LaCuBN (P4/nmm) was studied in DFT-PBEsol, where its minimum optical phonon frequency ω_min at the Γ point (imaginary modes negative) equals 113.4 1/cm, its average linear CTE at 300 K equals 10.16 ppm/°C, its average Grüneisen parameter at 300 K equals 1.705, its Cp at 300 K equals 84.40 J/(mol K) and its 298.15 K entropy equals 97.68 J/(mol K). tetragonal NiSe (No. 131) was studied in PBEsol+DMFT, where its Sommerfeld constant equals 5.204 mJ/(mol K²). Within PBEsol+DMFT, monoclinic Mo3S2Se6V (No. 6) is found to have a Sommerfeld constant of 10.15 mJ/(mol K²). Within r2SCAN+rVV10, tetragonal BeGeSb2 (No. 122) is found to have a vib. entropy (50 K) of 16.4 J/(mol K), a vib. entropy (100 K) of 45.6 J/(mol K), a vib. entropy (200 K) of 91.6 J/(mol K), a vib. entropy (298 K) of 124.8 J/(mol K), a vib. entropy (600 K) of 189.6 J/(mol K) and a vib. entropy (1000 K) of 239.6 J/(mol K). monoclinic AuK3LiO4 (No. 15) was studied in DFT-r2SCAN, where its formation energy relative to the convex hull equals 21 meV/atom, its cohesive energy (E_coh) equals 3.34 eV per atom, its Fermi-level density of states equals 0.80 per eV per atom, its unrenormalized Sommerfeld coefficient γ0 equals 16.92 mJ/(mol K²), its mass density equals 4.36 g/cc and its energy of formation including the spin-orbit interaction equals -1.259 eV per atom. Within first-order quasi-harmonic phonons in HSE06 (with r2SCAN's k-mesh correction), In3AlP4 (I-42m) is found to have a coefficient of linear thermal expansion αL at 300 K, averaged over directions (HSE06 hybrid functional) of 4.3 ppm/°C, an average linear CTE (300–1000 K, HSE06) of 5.1 ppm/°C, a HSE06 Grüneisen parameter γ at 300 K of 0.64, a (∂P/∂T)_V at 300 K (HSE06) of 0.96 MPa/K, a Reuss bound on the bulk modulus at 300 K calculated with the HSE06 hybrid functional of 72.9 GPa and a Cp(300 K) from HSE06 of 176.8 J/(mol K). Within PBEsol+DMFT, Nb3In (P4/mmm) is found to have a Sommerfeld constant of 6.432 mJ/(mol K²). tetragonal Br6InRb2V (No. 87) was studied in r2SCAN+U+rVV10, where its formation energy relative to the convex hull equals 97 meV/atom, its Fermi-level density of states equals 0.07 per eV per atom, its unrenormalized Sommerfeld coefficient γ0 equals 1.6 mJ/(mol K²) and its mass density equals 4.28 g/cc. L12 Pd3Sn (No. 221) was studied in DFT-PBEsol, where its average linear CTE at 300 K equals 12.03 ppm/°C, its average Grüneisen parameter at 300 K equals 2.551, its Cp at 300 K equals 98.76 J/(mol K) and its 298.15 K entropy equals 151.20 J/(mol K). Measurements on Pd3Sn (Pm-3m) find a linear thermal expansion coefficient of 12.8 10⁻⁶/K (293 K). CoN (F-43m) was studied in PBEsol+DMFT, where its Sommerfeld constant equals 5.122 mJ/(mol K²). Within DFT-r2SCAN, monoclinic AlF4Tl (No. 15) is found to have a vib. entropy (50 K) of 27.6 J/(mol K), a vib. entropy (100 K) of 61.2 J/(mol K), a vib. entropy (200 K) of 118.8 J/(mol K), a vib. entropy (298 K) of 163.8 J/(mol K), a vib. entropy (600 K) of 256.8 J/(mol K) and a vib. entropy (1000 K) of 330.6 J/(mol K). orthorhombic CaGa2Zn5 (No. 71) was studied in DFT-r2SCAN, where its formation energy relative to the convex hull equals 57 meV/atom, its cohesive energy (E_coh) equals 2.13 eV per atom, its Fermi-level density of states equals 0.22 per eV per atom, its unrenormalized Sommerfeld coefficient γ0 equals 4.08 mJ/(mol K²) and its mass density equals 6.05 g/cc. Within DFT-r2SCAN, ZrTaNb2 (Fm-3m) is found to have a minimum optical phonon frequency ω_min at the Γ point (imaginary modes negative) of 99.23 1/cm, an average linear CTE at 300 K of 8.783 ppm/°C, an average Grüneisen parameter at 300 K of 1.853, a Cp at 300 K of 102.80 J/(mol K) and a 298.15 K entropy of 169.48 J/(mol K). Within DFT-r2SCAN, Mg2CuAgAs2 (Pm) is found to have a formation energy relative to the convex hull of 128 meV/atom, a cohesive energy (E_coh) of 2.97 eV per atom, a Fermi-level density of states of 0.03 per eV per atom, an unrenormalized Sommerfeld coefficient γ0 of 0.42 mJ/(mol K²) and a mass density of 5.54 g/cc. Within DFT-r2SCAN, Co9B glass (remark: a learned potential made the glass; some cells are partly ordered) is found to have a vibrational entropy at 300 K of 3.34 k_B per atom and a ZPVE of 41.8 meV/atom. rutile O2V ([110], [001] shear strain component = +2.25%) was studied in PBEsol+DMFT, where its Sommerfeld constant equals 21.417 mJ/(mol K²). Within DFT-r2SCAN, tetragonal BaRhSn5 (No. 123) is found to have a formation energy relative to the convex hull of 114 meV/atom, a cohesive energy (E_coh) of 3.76 eV per atom, a Fermi-level density of states of 0.27 per eV per atom, an unrenormalized Sommerfeld coefficient γ0 of 4.48 mJ/(mol K²), a mass density of 7.55 g/cc and an energy of formation including the spin-orbit interaction of -0.357 eV per atom. Within r2SCAN+rVV10, tetragonal BaNSbSr2 (No. 123) is found to have a formation energy relative to the convex hull of 46 meV/atom, a cohesive energy (E_coh) of 3.85 eV per atom, a Fermi-level density of states of 0.02 per eV per atom, an unrenormalized Sommerfeld coefficient γ0 of 0.25 mJ/(mol K²), a mass density of 5.06 g/cc and an energy of formation including the spin-orbit interaction of -1.112 eV per atom. Within DFT-r2SCAN, orthorhombic Ag4AuGa (No. 38) is found to have a formation energy relative to the convex hull of 55 meV/atom, a cohesive energy (E_coh) of 2.98 eV per atom, a Fermi-level density of states of 0.24 per eV per atom, an unrenormalized Sommerfeld coefficient γ0 of 3.48 mJ/(mol K²), a mass density of 11.3 g/cc and an energy of formation including the spin-orbit interaction of -0.023 eV per atom. orthorhombic CrMg2O8S (No. 38) was studied in PET-OMAD-S (machine-learned potential), where its average linear CTE at 300 K equals 14.04 ppm/°C, its average Grüneisen parameter at 300 K equals 1.053, its Cp at 300 K equals 206.5 J/(mol K) and its 298.15 K entropy equals 197.9 J/(mol K). Within DFT-r2SCAN, cubic MoTaTiW (No. 216) is found to have a formation energy relative to the convex hull of 87 meV/atom, a cohesive energy (E_coh) of 6.60 eV per atom, a Fermi-level density of states of 1.17 per eV per atom, an unrenormalized Sommerfeld coefficient γ0 of 11.08 mJ/(mol K²), a mass density of 12.97 g/cc and an energy of formation including the spin-orbit interaction of -0.038 eV per atom. orthorhombic Co3Cu3Sn2 (No. 47) (uniaxial strain ∥ [010]: +1%) was studied in PBEsol+DMFT, where its Sommerfeld constant equals 41.064 mJ/(mol K²). Mg3Au2In (Pmc21) was studied in DFT-r2SCAN, where its formation energy relative to the convex hull equals 32 meV/atom, its cohesive energy (E_coh) equals 2.85 eV per atom, its Fermi-level density of states equals 0.27 per eV per atom, its unrenormalized Sommerfeld coefficient γ0 equals 3.84 mJ/(mol K²), its mass density equals 8.22 g/cc and its energy of formation including the spin-orbit interaction equals -0.471 eV per atom. monoclinic Ag2Br8CeSn (No. 10) was studied in r2SCAN+rVV10, where its formation energy relative to the convex hull equals 74 meV/atom, its cohesive energy (E_coh) equals 3.23 eV per atom, its Fermi-level density of states equals 0.66 per eV per atom, its unrenormalized Sommerfeld coefficient γ0 equals 18.6 mJ/(mol K²), its mass density equals 4.96 g/cc and its energy of formation including the spin-orbit interaction equals -1.060 eV per atom. orthorhombic V (No. 70) was studied in PBEsol+DMFT, where its Sommerfeld constant equals 4.186 mJ/(mol K²). Experimentally, V (bcc, Im-3m) has a Sommerfeld coefficient of 9.75 mJ/(mol K²) (recommended value). tetragonal Co5H10V7 (No. 123) (double counting: fixed, bands: r2scan, kelvin: 600) was studied in r2SCAN+DMFT at 600 K with a fixed double counting, where its magnetic-ion character at the poorer band edge in DMFT, set to 0 if gapless or if a wide band determines the gap equals 0.00 % and its electronic heat capacity coefficient by DMFT equals 167 mJ/(mol K²). monoclinic As2Hf3Zr2 (No. 12) was studied in DFT-r2SCAN, where its formation energy relative to the convex hull equals 95 meV/atom, its cohesive energy (E_coh) equals 5.94 eV per atom, its Fermi-level density of states equals 0.71 per eV per atom, its unrenormalized Sommerfeld coefficient γ0 equals 11.76 mJ/(mol K²), its mass density equals 10.2 g/cc and its energy of formation including the spin-orbit interaction equals -0.768 eV per atom. triclinic Mn8Sc3Ta (No. 1) was studied in DFT-r2SCAN, where its formation energy relative to the convex hull equals 55 meV/atom, its cohesive energy (E_coh) equals 3.90 eV per atom, its Fermi-level density of states equals 0.76 per eV per atom, its unrenormalized Sommerfeld coefficient γ0 equals 21.4 mJ/(mol K²), its mass density equals 6.58 g/cc and its energy of formation including the spin-orbit interaction equals -0.074 eV per atom. Within r2SCAN+rVV10, NiS6F2 (C2/m) is found to have a vib. entropy (50 K) of 28.8 J/(mol K), a vib. entropy (100 K) of 81.0 J/(mol K), a vib. entropy (200 K) of 173.7 J/(mol K), a vib. entropy (298 K) of 245.7 J/(mol K), a vib. entropy (600 K) of 388.8 J/(mol K) and a vib. entropy (1000 K) of 500.4 J/(mol K). Within DFT-r2SCAN, MgRuSn (Fdd2) is found to have a formation energy relative to the convex hull of 41 meV/atom, a cohesive energy (E_coh) of 3.93 eV per atom, a Fermi-level density of states of 0.015 per eV per atom, an unrenormalized Sommerfeld coefficient γ0 of 0.12 mJ/(mol K²), a mass density of 7.95 g/cc and an energy of formation including the spin-orbit interaction of -0.172 eV per atom. Within PBEsol+DMFT, tetragonal ordered Ta0.5Nb0.5Mn (No. 123) is found to have a Sommerfeld constant of 1.656 mJ/(mol K²). orthorhombic CoSe4Ta (No. 31) was studied in r2SCAN+rVV10, where its formation energy relative to the convex hull equals 0.0 meV/atom, its cohesive energy (E_coh) equals 4.69 eV per atom, its Fermi-level density of states equals 0.12 per eV per atom, its unrenormalized Sommerfeld coefficient γ0 equals 1.68 mJ/(mol K²), its mass density equals 7.36 g/cc and its energy of formation including the spin-orbit interaction equals -0.669 eV per atom.